First-principles data

r²SCAN gives hexagonal MgYZn (No. 189) a mass density of 4.37 g/cm3, a cohesive energy of the solid of 2.75 eV per atom and an electronic DOS g(E_F) of 0.71 per eV per atom.
r²SCAN predicts that KSnAs (P63mc) has a mass density of 4.07 g/cm3, a decomposition energy (negative if stable) of -38 meV per atom and a cohesive energy of the solid of 2.83 eV per atom.
r²SCAN gives orthorhombic B5F4Y4 (No. 38) a mass density of 4.61 g/cm3, a decomposition energy (negative if stable) of 42 meV per atom, a cohesive energy of the solid of 6.08 eV per atom and an electronic DOS g(E_F) of 0.20 per eV per atom.
r²SCAN predicts that monoclinic MnO4Os (No. 14) has a mass density of 8.50 g/cm3 and a cohesive energy of the solid of 5.33 eV per atom.
r²SCAN gives alpha-O4Sr2V a mass density of 5.27 g/cm3, a decomposition energy (negative if stable) of -8 meV per atom, a cohesive energy of the solid of 5.85 eV per atom and an electronic DOS g(E_F) of 0.26 per eV per atom.
r²SCAN predicts that tetragonal H4RhTi3 (No. 123) has a mass density of 5.79 g/cm3, a decomposition energy (negative if stable) of 25 meV per atom, a cohesive energy of the solid of 4.19 eV per atom and an electronic DOS g(E_F) of 0.53 per eV per atom.
GGA-PBE predicts that cubic FeIr3 (No. 221) has a mass density of 18.93 g/cm3, a decomposition energy (negative if stable) of 11 meV per atom, a cohesive energy of the solid of 6.79 eV per atom and an electronic DOS g(E_F) of 1.09 per eV per atom. Experiment gives it a density of 19.3 g/cm³ (chengdeite, X-ray density).
r2SCAN+rVV10 predicts that monoclinic BaBiS4Sr (No. 8) has a mass density of 4.94 g/cm3, a decomposition energy (negative if stable) of 37 meV per atom, a cohesive energy of the solid of 4.30 eV per atom and an electronic DOS g(E_F) of 0.09 per eV per atom.
r2SCAN+rVV10 predicts that orthorhombic potassium bifluoride (KHF2) (No. 58) has a mass density of 2.06 g/cm3 and a cohesive energy of the solid of 3.69 eV per atom. In the lab, KHF2 (α, I4/mcm) shows a density of 2.37 g/cm³ (relative density).
r²SCAN gives tetragonal strontium perrhenate (SrRe2O8) (No. 125) a mass density of 4.21 g/cm3, a decomposition energy (negative if stable) of 8 meV per atom and a cohesive energy of the solid of 5.79 eV per atom. Measurements on SrRe2O8 (phase not stated) find a density of 4.95 g/cm³.
r²SCAN gives LiCaPb (P-6m2) a mass density of 5.46 g/cm3, a decomposition energy (negative if stable) of -23 meV per atom, a cohesive energy of the solid of 2.76 eV per atom and an electronic DOS g(E_F) of 0.33 per eV per atom.
r²SCAN predicts that orthorhombic IrY3 (No. 62) has a mass density of 7.01 g/cm3, a decomposition energy (negative if stable) of 2 meV per atom, a cohesive energy of the solid of 5.47 eV per atom and an electronic DOS g(E_F) of 0.98 per eV per atom.
r2SCAN+rVV10 gives orthorhombic As2Cs2Pd (No. 63) a mass density of 5.12 g/cm3, a decomposition energy (negative if stable) of 210 meV per atom, a cohesive energy of the solid of 2.87 eV per atom and an electronic DOS g(E_F) of 0.43 per eV per atom.
r²SCAN predicts that orthorhombic B2CoTi3 (No. 25) has a mass density of 5.37 g/cm3, a decomposition energy (negative if stable) of 44 meV per atom, a cohesive energy of the solid of 5.88 eV per atom and an electronic DOS g(E_F) of 0.49 per eV per atom.
r2SCAN+rVV10 gives monoclinic NaO5RbTi2 (No. 8) a mass density of 3.43 g/cm3, a decomposition energy (negative if stable) of 69 meV per atom and a cohesive energy of the solid of 5.78 eV per atom.
GGA-PBE predicts that Sc2RuSi (Fm-3m) has a mass density of 5.34 g/cm3, a decomposition energy (negative if stable) of 145 meV per atom, a cohesive energy of the solid of 5.48 eV per atom and an electronic DOS g(E_F) of 0.48 per eV per atom.
r2SCAN+rVV10 predicts that orthorhombic AsGeTeTl (No. 31) has a mass density of 6.88 g/cm3, a decomposition energy (negative if stable) of 95 meV per atom and a cohesive energy of the solid of 3.09 eV per atom.
r²SCAN gives GdNi4B4 (P42/n) a mass density of 7.68 g/cm3, a decomposition energy (negative if stable) of 62 meV per atom, a cohesive energy of the solid of 5.69 eV per atom and an electronic DOS g(E_F) of 0.40 per eV per atom.
r2SCAN+rVV10 gives trigonal Bi6Cu2Mn7Sb2 (No. 164) a mass density of 8.79 g/cm3, a cohesive energy of the solid of 3.18 eV per atom and an electronic DOS g(E_F) of 0.301 per eV per atom.
r²SCAN predicts that tetragonal H5Pd2Sr (No. 139) has a mass density of 6.24 g/cm3, a cohesive energy of the solid of 3.01 eV per atom and an electronic DOS g(E_F) of 0.137 per eV per atom.
r2SCAN+U predicts that monoclinic Bi2CoHfO6 (No. 14) has a mass density of 9.60 g/cm3 and a decomposition energy (negative if stable) of 57 meV per atom.
r2SCAN+rVV10 predicts that monoclinic C5Ta4V (No. 12) (spin-unpolarized) has a mass density of 12.94 g/cm3, a cohesive energy of the solid of 8.36 eV per atom and an electronic DOS g(E_F) of 0.34 per eV per atom.
r2SCAN+U gives rhombohedral FeLa2O6Rh (No. 148) a mass density of 7.22 g/cm3 and a decomposition energy (negative if stable) of 9 meV per atom.
r²SCAN gives rhombohedral AlAs3GeSi (No. 160) (spin-unpolarized) a mass density of 4.36 g/cm3, a cohesive energy of the solid of 3.61 eV per atom and an electronic DOS g(E_F) of 0.07 per eV per atom.
r2SCAN+D4 gives triclinic selenium oxybromide (SeOBr2) (No. 2) a mass density of 3.80 g/cm3 and a decomposition energy (negative if stable) of 14 meV per atom. In experiments on SeOBr2 (phase not stated), the density is 3.38 g/cm³ (298 K).
r2SCAN+U gives triclinic BrFeI5Th (No. 2) a mass density of 4.44 g/cm3 and a decomposition energy (negative if stable) of 46 meV per atom.
r2SCAN+rVV10 gives rhombohedral cesium germanium bromide a mass density of 4.24 g/cm3, a decomposition energy (negative if stable) of -28 meV per atom and a cohesive energy of the solid of 3.10 eV per atom.
r²SCAN predicts that tetragonal GdPRu (No. 129) has a mass density of 8.66 g/cm3, a decomposition energy (negative if stable) of 104 meV per atom, a cohesive energy of the solid of 5.66 eV per atom and an electronic DOS g(E_F) of 0.39 per eV per atom.
r²SCAN predicts that hexagonal MoN2Zn (No. 194) has a mass density of 8.05 g/cm3 and a cohesive energy of the solid of 4.59 eV per atom.
r²SCAN gives hexagonal Co5Zr (No. 191) a mass density of 8.27 g/cm3, a cohesive energy of the solid of 4.97 eV per atom and an electronic DOS g(E_F) of 1.08 per eV per atom.
r2SCAN+rVV10 gives rhombohedral Ba2F12Rb2V3 (No. 148) a mass density of 4.76 g/cm3, a decomposition energy (negative if stable) of 78 meV per atom and a cohesive energy of the solid of 5.06 eV per atom.
r2SCAN+rVV10 predicts that hexagonal Bi3La5 (No. 193) has a mass density of 8.06 g/cm3, a decomposition energy (negative if stable) of 12 meV per atom, a cohesive energy of the solid of 4.61 eV per atom and an electronic DOS g(E_F) of 0.72 per eV per atom.